Calculated properties

When Ag2PO4 (space group P21/m) is calculated with r2SCAN, the electric field gradient Vzz at P is -1.60 ×10²¹ V/m² and the EFG asymmetry (P) is 0.26.
When P-3m1 Ta2C(01-11) on Im-3 IrAs3(110) is calculated with r2SCAN+rVV10 with HSE06 band edges (remark: this method failed a lab check: a barrier's change between two metals on one substrate), the ΦBn is 1.13 eV and the ΦBp is -0.399 eV.